paraelectric hexagonal YGaO₃ by r²SCAN → elastic stiffness constant C11 256 GPa, elastic stiffness constant C12 122 GPa, elastic stiffness constant C13 152 GPa, elastic stiffness constant C33 260 GPa, elastic stiffness constant C44 113 GPa
YWO₄Br in P1̄ by r²SCAN → elastic stiffness constant C45 1.6 GPa, elastic stiffness constant C46 2.2 GPa, elastic stiffness constant C56 3.5 GPa
Ti₅TaO₁₂ in C2/m by r²SCAN+U → elastic stiffness constant C46 37.0 GPa
ZnSnSbP in Cc by r²SCAN+rVV10 and r²SCAN → elastic stiffness constant C46 -0.6 GPa
Rh4SiAs3 in Pm by r²SCAN → elastic stiffness constant C11 297 GPa, elastic stiffness constant C12 150 GPa, elastic stiffness constant C13 124 GPa, elastic stiffness constant C22 244 GPa, elastic stiffness constant C23 139 GPa, elastic stiffness constant C33 262 GPa
MnInCrS4 in Imma by r²SCAN → elastic stiffness constant C44 42.6 GPa, elastic stiffness constant C55 41.8 GPa, elastic stiffness constant C66 21.8 GPa
FeHf8Te6 in Pmmn by r²SCAN → elastic stiffness constant C11 118 GPa, elastic stiffness constant C12 49.9 GPa, elastic stiffness constant C13 27.1 GPa, elastic stiffness constant C22 135 GPa, elastic stiffness constant C23 32.7 GPa, elastic stiffness constant C33 121 GPa
C₄H₁₁AuBIN₂ in P1̄ by r²SCAN+rVV10 → elastic stiffness constant C45 -1.5 GPa, elastic stiffness constant C46 -3.3 GPa, elastic stiffness constant C56 0.6 GPa
FeCr₂O₈(NO₂) in C2/m by r²SCAN+U+rVV10 (remark: elastically unstable) → elastic stiffness constant C11 60.7 GPa, elastic stiffness constant C12 26.2 GPa, elastic stiffness constant C13 9.0 GPa, elastic stiffness constant C22 157 GPa, elastic stiffness constant C23 28.4 GPa, elastic stiffness constant C33 41.6 GPa
Ca₁₂Cu₆Al in Im3̄ by r²SCAN → elastic stiffness constant C11 47.3 GPa, elastic stiffness constant C12 19.1 GPa, elastic stiffness constant C44 12.2 GPa
Er₂SiO₄Se in Pbcm by r²SCAN → elastic stiffness constant C44 65.1 GPa, elastic stiffness constant C55 57.0 GPa, elastic stiffness constant C66 76.8 GPa
Rb2Ni3S4 in Fmmm by r²SCAN → elastic stiffness constant C44 5.0 GPa, elastic stiffness constant C55 12.0 GPa, elastic stiffness constant C66 16.4 GPa
KTl5Br6 in C2/m by r²SCAN+rVV10 → elastic stiffness constant C46 9.6 GPa
Cu₄NiSi₂S₇ in P1 by r²SCAN → elastic stiffness constant C11 123 GPa, elastic stiffness constant C12 71.3 GPa, elastic stiffness constant C13 74.2 GPa, elastic stiffness constant C22 137 GPa, elastic stiffness constant C23 53.2 GPa, elastic stiffness constant C33 139 GPa
Hf5O2N5 in C2/m by r²SCAN → elastic stiffness constant C46 3.4 GPa
Ta4WIr5 in P4/mmm by r²SCAN → elastic stiffness constant C11 526 GPa, elastic stiffness constant C12 166 GPa, elastic stiffness constant C13 215 GPa, elastic stiffness constant C33 530 GPa, elastic stiffness constant C44 157 GPa, elastic stiffness constant C66 62.0 GPa
Zr6PdAs2 in P-62m by r²SCAN → elastic stiffness constant C11 215 GPa, elastic stiffness constant C12 86.8 GPa, elastic stiffness constant C13 94.5 GPa, elastic stiffness constant C33 186 GPa, elastic stiffness constant C44 77.9 GPa
WO₂(SeO₃) in Cc by r²SCAN → elastic stiffness constant C44 43.3 GPa, elastic stiffness constant C55 48.9 GPa, elastic stiffness constant C66 21.2 GPa, elastic stiffness constant C15 10.9 GPa, elastic stiffness constant C25 -9.2 GPa, elastic stiffness constant C35 -34.4 GPa
ZnCoTe₃O₈ in C2 by r²SCAN+U → elastic stiffness constant C44 19.5 GPa, elastic stiffness constant C55 38.8 GPa, elastic stiffness constant C66 16.3 GPa, elastic stiffness constant C15 1.7 GPa, elastic stiffness constant C25 6.5 GPa, elastic stiffness constant C35 1.1 GPa
SrLaCuTeS2 in Cmcm by r²SCAN+rVV10 (remark: elastically unstable) → elastic stiffness constant C11 116 GPa, elastic stiffness constant C12 29.4 GPa, elastic stiffness constant C13 12.5 GPa, elastic stiffness constant C22 53.4 GPa, elastic stiffness constant C23 24.6 GPa, elastic stiffness constant C33 79.7 GPa
K₂NaInBi₂ in Ibam by r²SCAN+rVV10 → elastic stiffness constant C11 34.8 GPa, elastic stiffness constant C12 13.2 GPa, elastic stiffness constant C13 9.3 GPa, elastic stiffness constant C22 31.0 GPa, elastic stiffness constant C23 12.4 GPa, elastic stiffness constant C33 33.4 GPa
MoCrRh6 in P4/mmm by r²SCAN → elastic stiffness constant C11 500 GPa, elastic stiffness constant C12 98.6 GPa, elastic stiffness constant C13 183 GPa, elastic stiffness constant C33 426 GPa, elastic stiffness constant C44 197 GPa, elastic stiffness constant C66 115 GPa
Ba₂YGaO₅ in P2₁/c by r²SCAN → elastic stiffness constant C44 56.7 GPa, elastic stiffness constant C55 36.7 GPa, elastic stiffness constant C66 42.3 GPa, elastic stiffness constant C15 29.9 GPa, elastic stiffness constant C25 8.1 GPa, elastic stiffness constant C35 15.7 GPa
ScCoSn in Pnma by r²SCAN → elastic stiffness constant C11 126 GPa, elastic stiffness constant C12 52.5 GPa, elastic stiffness constant C13 58.9 GPa, elastic stiffness constant C22 179 GPa, elastic stiffness constant C23 64.2 GPa, elastic stiffness constant C33 149 GPa